Calculated properties

1. Ta4N5 in I4/m, compare: mixture: RPBE V0 (RPBE) 11.48 A^3/atom, formation energy computed using the RPBE functional -0.906 eV per atom
2. O9 Sr4 Ta2 in P-3c1, compare: structure: RPBE V0 (RPBE) 16.18 A^3/atom, formation energy computed using the RPBE functional -2.815 eV per atom